Computed values

r2SCAN+rVV10 run on rhombohedral Sn2InSb (R3m, #160), (11-26) face finished: surface energy = 0.69 J/m2
HSE run on zincblende Si0.5Ge0.5 (F-43m, #216), As_Si-F_i pair, ordered alloy (remark: F_i can rearrange into a lower defect) finished: binding energy (positive if they attract) (As_Si(+1) + F_i(-1) → As_Si–F_i(0)) = 0.35 eV
r²SCAN run on tetragonal AgPt4Sr2Ge3 (P-4m2, #115) finished: colour CIELAB (L*) = 77, colour CIELAB (a*) = 2, colour CIELAB (b*) = 9, colour CIELAB (C*) = 9
r²SCAN run on triclinic Ra2B2O5 (P-1, #2) finished: formation energy = -2.89 eV/atom